DFT results

## rhombohedral CuGeBiTe [R3m]
PBEsol results
B_0: 53 GPa

## columbite magnesium metaniobate, oxygen-site chlorine, site 8d at 0.08 0.12 0.59
HSE06 results
remark: further charges may be stable
ε(0/+) − E_v: 3.82 eV
E_c − ε(0/+): 1.49 eV
ε(−/0) − E_v: 4.00 eV
E_c − ε(−/0): 1.31 eV

## MgTaCo2 [P4/mmm], +0.8% biaxial strain in the (001) plane
PET-OMat-S (machine-learned potential) results
lowest ω_opt(Γ) (< 0 if imaginary): 142.0 cm^-1

## trigonal Cs6Po2O [P-3m1]
r2SCAN shifted to the HSE06 gap + SOC results
theoretical absorption onset energy minus bandgap: 0.09 eV
E_onset (direct absorption, α = 10/μm): 2.62 eV
coefficient of direct absorption for 589 nm light: 2.4 per μm
ideal solar conversion efficiency of a 0.5 micron thick PV cell without phonon-assisted absorption: 22.3 %

## orthorhombic dysprosium manganite
r2SCAN+U results
site-projected moment m(Mn), neglecting 4f moments: 3.34 Bohr magnetons

## trigonal Y2ZrN3 [P-3m1], face: (0 0 1)
PBEsol results
⟨γ⟩_Wulff: 1.28 J/m²
surface area fraction of the dominant form on the equilibrium crystal shape: 100 %
flatness of the Wulff construction: 1
elongation of the Wulff shape: 1.01
Wulff crystal sphericity: 0.81
formation energy of a 5 nm nanoparticle: -1.744 eV/atom

## orthorhombic Sb2TeSe2 [Pnma]
r2SCAN+D4 results
ΔH_f: -0.22 eV/atom

## rhombohedral Tl4YNp3S8 [R-3m]
r2SCAN+rVV10 results
occupied Np 5f band centre relative to the VBM: -0.77 eV
number of electrons in occupied 3p states per S atom: 4.6
occupied S 3p band centre relative to the VBM: -3.43 eV

## monoclinic AgCrF4 [P2_1/c]
r2SCAN+U results
theoretical E_g^dir: 1.90 eV

## monoclinic Nd3Os2O10 [C2/m]
r2SCAN results
remark: 4f levels left out
DOS at the Fermi level (SOC included): 0.22 per eV per atom

## PtZn2Ga [P63/mmc]
r2SCAN results
theoretical band gap: 0.00 eV

## EuAuSb [P63/mmc]
HSE06+D3 results
ΔH_f: -1.00 eV/atom

## triclinic In2SnS5 [P1]
AM05 results
reciprocal of the direction-averaged inverse hole effective mass: 0.892 m0

## orthorhombic ordered CeOBr0.75Cl0.25 [Amm2]
HSE06 results
theoretical E_g^dir: 3.26 eV

## orthorhombic Ni5Al6 [Immm], +1% biaxial strain in the (001) plane
r2SCAN results
cell length a: 4.039 Å
unit-cell parameter b: 5.818 Å
unit-cell edge length c: 11.85 Å
volumetric mass density: 5.430 g/cm³
average nearest-neighbor distance ⟨d_NN⟩: 2.454 Å
shortest center-to-vertex distance in the Ni coordination polyhedron: 2.432 Å

## hexagonal ordered ZrSb0.5P0.5 [P6_3/mmc]
r2SCAN results
TCR at 300 K: 0.38 % per K
77 K resistivity: 4.0 μΩ-cm
8 nm wire resistivity at 300 K along the best of three axes: 66 μΩ-cm
current-weighted carrier mean free path ℓ (300 K): 14 nm
τ_Drude (300 K): 26 fs
electronic thermal conductivity LσT at 300 K (Wiedemann–Franz): 24 W m⁻¹ K⁻¹

## CaFe2O4-type strontium yttrate
r2SCAN results
a-axis CTE at 300 K: 14.9 10⁻⁶/K
axial thermal expansivity (1/b)(db/dT) at 300 K: 8.3 10⁻⁶/K
axial thermal expansivity α_c at 300 K: 7.7 10⁻⁶/K
expt.: linear thermal expansion coefficient = 10.7 10⁻⁶/K (CaFe2O4 type, orthorhombic, ceramic, 300 to 1773 K, differential dilatometer), linear thermal expansion coefficient = 10.8 10⁻⁶/K (298 to 1273 K)

## tetragonal Mg2B24C [P-4n2], (110)-oriented surface, terminated by half a layer of B over 2 B, from the bulk band edges
r2SCAN results
surface electron affinity (EA): 3.81 eV

## 1T-titanium disulphide, +1.2% shear strain between [1-100] and [11-20]
LDA results
lowest ω_opt(Γ) (< 0 if imaginary): 181.2 cm^-1

## cubic Ba4Zr3PbO12 [Im-3m], +1.6% uniaxial strain along [111], other dimensions held
HSE06 results
lowest ω_opt(Γ) (< 0 if imaginary): 56.59 cm^-1

## trigonal GeS (germanium(II) sulfide) [P3m1]
rVV10 results
remark: without LO-TO splitting
highest Γ-point phonon frequency: 325 cm^-1

## amorphous Ga0.17Sb0.37Te0.4Se0.06
r2SCAN+rVV10 results
remark: a learned potential made the glass; this method failed its lab check; its conductivities tend to be low
κ_AF at 300 K: 0.143 W m⁻¹ K⁻¹
heat diffusivity at 300 K: 0.117 mm²/s

## La2Pd2AsPO2 [P4mm]
r2SCAN results
nearest-neighbour bond length d(Pd–P): 2.38 Å
nearest-neighbour bond length d(La–O): 2.40 Å
nearest-neighbour bond length d(Pd–As): 2.50 Å

## PtTiO4 [I41md]
r2SCAN results
volume per atom: 10.7 Å³ per atom

## monoclinic ScSbSe3 [P2_1/m]
r2SCAN + SOC results
remark: The undoped crystal's own electrons and holes change the coefficient by 10 μV/K or more up to 10¹⁸ per cm³ at 900 K, and the second set's often at heavier doping and lower temperature too. Those values hang on the gap, and on giving electrons and holes the same relaxation time. r2SCAN usually makes a gap too narrow. HSE06 gives these bands a gap of 1.08 eV
Seebeck coefficient along the maximum-conductivity direction at zero doping and T = 600 K: -342 uV/K
Seebeck coefficient along the maximum-conductivity direction at zero doping and T = 900 K: -195 uV/K
intrinsic thermopower along the second most conductive direction at 600 K: 381 uV/K
intrinsic thermopower along the second most conductive direction at 900 K: 295 uV/K
intrinsic Seebeck coefficient along the least conductive principal axis at 600 K: 672 uV/K
intrinsic Seebeck coefficient along the least conductive principal axis at 900 K: 463 uV/K

## Al(111) on SnO2(101) (rutile structure)
r2SCAN+rVV10 with HSE06 band edges results
barrier height Φ_Bn: -0.37 eV

## Gd3Ag3Ge2Si [P-62m]
r2SCAN results
number of electrons in occupied 4s states per Ge atom: 1.4
DOS-weighted average of E − E_F over occupied Ge 4s states: -8.63 eV
number of electrons in occupied 4p states per Ge atom: 3.2
DOS-weighted average of E − E_F over occupied Ge 4p states: -2.26 eV
number of electrons in occupied 3p states per Si atom: 3.3
DOS-weighted average of E − E_F over occupied Si 3p states: -2.59 eV

## Tl3ThBr7 [Cm]
r2SCAN+rVV10 results
energy above the convex hull: 48 meV per atom
cohesive energy (E_coh): 3.55 eV/atom
volumetric mass density: 5.93 g/cm³
formation energy per atom including spin-orbit coupling: -1.343 eV/atom

## orthorhombic LaSc5In6 [Immm]
r2SCAN results
volumetric mass density: 6.13 g/cm³

## HgMn2Zn2STe4 [P1]
r2SCAN results
reciprocal of the direction-averaged inverse hole effective mass: 0.247 m0
largest local magnetic moment (spin contribution): 4.410 Bohr magnetons

## rhombohedral InGaO3 [R-3], indium monovacancy, in the growth that favours it most
r2SCAN with HSE06 band edges results
remark: further charges may be stable
ΔH_f (E_F = E_VBM + E_g/2): 5.06 eV

## RaLaCuS3 [Cmcm]
r2SCAN+rVV10 results
energy above the convex hull: 0.0 meV per atom
cohesive energy (E_coh): 5.17 eV/atom
volumetric mass density: 5.66 g/cm³
formation energy per atom including spin-orbit coupling: -1.958 eV/atom